Calculations on Co₃Ga₂ (P4/mmm, no. 123) with r²SCAN yield an energy above the convex hull of 19 meV per atom, a cohesive energy of 4.10 eV atom⁻¹, a N(EF) of 0.51 per eV per atom, a γ_bare of 6.05 mJ/(mol K²) and a theoretical density of 9.06 g cm⁻³.
Calculations on ScPd₆Si₄ (P6̄m2, no. 187) with r²SCAN yield an energy above the convex hull of 1 meV per atom, a cohesive energy of 5.06 eV atom⁻¹, a N(EF) of 0.36 per eV per atom, a γ_bare of 9.2 mJ/(mol K²) and a theoretical density of 8.04 g cm⁻³.
Calculations on Ba₂Ag₃Ge (Pmm2, no. 25) with r²SCAN yield an energy above the convex hull of 55 meV per atom, a cohesive energy of 3.11 eV atom⁻¹, a N(EF) of 0.69 per eV per atom, a γ_bare of 9.78 mJ/(mol K²) and a theoretical density of 6.29 g cm⁻³.
Calculations on LaPtAgAl₅ (Imm2, no. 44) with r²SCAN yield an energy above the convex hull of 55 meV per atom, a cohesive energy of 4.42 eV atom⁻¹, a N(EF) of 0.29 per eV per atom, a γ_bare of 5.52 mJ/(mol K²), a theoretical density of 6.30 g cm⁻³ and an energy of formation including the spin-orbit interaction of -0.617 eV atom⁻¹.
With r²SCAN, we obtain for ordered Ge₀.₄Sn₀.₆ (Imma, no. 74) a lowest ω_opt(Γ) (< 0 if imaginary) of 35.35 cm-1, a coefficient of linear expansion at 300 K averaged over the three principal axes of 5.482 ppm/°C, a Gruneisen gamma at 300 K of 0.639, a CP(T = 300 K) of 23.91 J/(mol K) and a third-law entropy at 298.15 K of 39.55 J/(mol K).
Calculations on Ca2Au3Al4Ge2 (Cmmm) with r²SCAN yield an energy above the convex hull of 0.0 meV per atom, a cohesive energy of 3.96 eV atom⁻¹, a N(EF) of 0.30 per eV per atom, a γ_bare of 7.7 mJ/(mol K²), a theoretical density of 6.93 g cm⁻³ and an energy of formation including the spin-orbit interaction of -0.664 eV atom⁻¹.
Calculations on Y₂AsSe (Pmmn, no. 59) with GGA-PBEsol yield a lowest ω_opt(Γ) (< 0 if imaginary) of 75.40 cm-1, a coefficient of linear expansion at 300 K averaged over the three principal axes of 10.48 ppm/°C, a Gruneisen gamma at 300 K of 1.544, a CP(T = 300 K) of 97.48 J/(mol K) and a third-law entropy at 298.15 K of 140.76 J/(mol K).
With r²SCAN+rVV10, we obtain for K4Ce3HfS8 (R-3m) an energy above the convex hull of 43 meV per atom, a cohesive energy of 5.00 eV atom⁻¹, a N(EF) of 0.43 per eV per atom, a γ_bare of 16.3 mJ/(mol K²) and a theoretical density of 3.99 g cm⁻³.
With r²SCAN, we obtain for Mg3Au3Ga2 (C2/m) an energy above the convex hull of 82 meV per atom, a cohesive energy of 3.04 eV atom⁻¹, a N(EF) of 0.32 per eV per atom, a γ_bare of 5.92 mJ/(mol K²), a theoretical density of 9.45 g cm⁻³ and an energy of formation including the spin-orbit interaction of -0.414 eV atom⁻¹.
Calculations on ordered Sc₀.₁₂₅Al₀.₈₇₅N (Cm, no. 8) with r²SCAN yield a S_vib(50 K) of 0.4 J/(mol K), a S_vib(100 K) of 2.6 J/(mol K), a S_vib(200 K) of 11.4 J/(mol K), a S_vib(298 K) of 21.6 J/(mol K), a S_vib(600 K) of 48.2 J/(mol K) and a S_vib(1000 K) of 71.6 J/(mol K).
With r²SCAN, we obtain for SrMgPdSi₂ (I4̄m2, no. 119) an energy above the convex hull of 36 meV per atom, a cohesive energy of 3.97 eV atom⁻¹, a N(EF) of 0.30 per eV per atom, a γ_bare of 3.50 mJ/(mol K²) and a theoretical density of 4.61 g cm⁻³.
Calculations on AlB2-type HfB₂ with r²SCAN yield a S_vib(50 K) of 1.5 J/(mol K), a S_vib(100 K) of 9.0 J/(mol K), a S_vib(200 K) of 25.8 J/(mol K), a S_vib(298 K) of 42.3 J/(mol K), a S_vib(600 K) of 82.8 J/(mol K) and a S_vib(1000 K) of 117.9 J/(mol K). When it is measured, the standard entropy is 10.2 cal/(mol K) (298 K).
Calculations on ScMg2 (C2/m) with r²SCAN yield an energy above the convex hull of 16 meV per atom, a cohesive energy of 2.50 eV atom⁻¹, a N(EF) of 0.60 per eV per atom, a γ_bare of 4.23 mJ/(mol K²) and a theoretical density of 2.22 g cm⁻³.
With r²SCAN+rVV10, we obtain for YCu₂ScTe₄ (P2/m, no. 10) a Cv (T = 50 K) of 88.8 J/(mol K), a Cv (T = 100 K) of 152.8 J/(mol K), a Cv (T = 200 K) of 185.6 J/(mol K), a Cv (T = 298 K) of 192.8 J/(mol K), a Cv (T = 600 K) of 197.6 J/(mol K) and a Cv (T = 1000 K) of 199.2 J/(mol K).
With r²SCAN, we obtain for Pd9In2Te (P4/mmm) an energy above the convex hull of 39 meV per atom, a cohesive energy of 4.06 eV atom⁻¹, a N(EF) of 0.48 per eV per atom, a γ_bare of 13.7 mJ/(mol K²), a theoretical density of 11.25 g cm⁻³ and an energy of formation including the spin-orbit interaction of -0.391 eV atom⁻¹.
Calculations on Zn₂(TeO₃)F₂ (Pnma, no. 62) with r²SCAN yield a S_vib(50 K) of 13.6 J/(mol K), a S_vib(100 K) of 52.0 J/(mol K), a S_vib(200 K) of 129.6 J/(mol K), a S_vib(298 K) of 190.4 J/(mol K), a S_vib(600 K) of 315.2 J/(mol K) and a S_vib(1000 K) of 413.6 J/(mol K).
With r²SCAN, we obtain for MgAu2 (Cmcm) an energy above the convex hull of 4 meV per atom, a cohesive energy of 3.33 eV atom⁻¹, a N(EF) of 0.25 per eV per atom, a γ_bare of 1.77 mJ/(mol K²), a theoretical density of 13.32 g cm⁻³ and an energy of formation including the spin-orbit interaction of -0.483 eV atom⁻¹.
Calculations on FePd₆Sb (P4/mmm, no. 123) with r²SCAN yield an energy above the convex hull of 29 meV per atom, a cohesive energy of 4.24 eV atom⁻¹, a N(EF) of 0.38 per eV per atom, a γ_bare of 7.20 mJ/(mol K²), a theoretical density of 11.07 g cm⁻³ and an energy of formation including the spin-orbit interaction of -0.260 eV atom⁻¹.
With r²SCAN, we obtain for Tl2(BF4)F4 (C222) an energy above the convex hull of 71 meV per atom, a cohesive energy of 3.92 eV atom⁻¹, a N(EF) of 0.14 per eV per atom, a γ_bare of 3.5 mJ/(mol K²), a theoretical density of 5.80 g cm⁻³ and an energy of formation including the spin-orbit interaction of -2.312 eV atom⁻¹.
Calculations on ordered NiGe₀.₅Si₀.₅ (P2₁/m, no. 11) with r²SCAN yield an energy above the convex hull of 33 meV per atom, a cohesive energy of 4.83 eV atom⁻¹, a N(EF) of 0.27 per eV per atom, a γ_bare of 1.30 mJ/(mol K²) and a theoretical density of 7.18 g cm⁻³.
With r²SCAN, we obtain for TaPd₇Pt₄ (P1̄, no. 2) an energy above the convex hull of 37 meV per atom, a cohesive energy of 5.21 eV atom⁻¹, a N(EF) of 0.95 per eV per atom, a γ_bare of 26.9 mJ/(mol K²), a theoretical density of 15.57 g cm⁻³ and an energy of formation including the spin-orbit interaction of -0.263 eV atom⁻¹.
Calculations on ZrNiAl₃ (P2₁/m, no. 11) with r²SCAN yield an energy above the convex hull of 66 meV per atom, a cohesive energy of 4.81 eV atom⁻¹, a N(EF) of 0.44 per eV per atom, a γ_bare of 5.15 mJ/(mol K²) and a theoretical density of 4.85 g cm⁻³.
Calculations on ScCoGa₂ (Cmcm, no. 63) with r²SCAN yield an energy above the convex hull of 25 meV per atom, a cohesive energy of 4.11 eV atom⁻¹, a N(EF) of 0.72 per eV per atom, a γ_bare of 6.76 mJ/(mol K²) and a theoretical density of 6.62 g cm⁻³.
Calculations on Ca₂LaZn₂ (P4/mbm, no. 127) with r²SCAN yield an energy above the convex hull of 60 meV per atom, a cohesive energy of 2.41 eV atom⁻¹, a N(EF) of 0.68 per eV per atom, a γ_bare of 8.00 mJ/(mol K²) and a theoretical density of 4.04 g cm⁻³.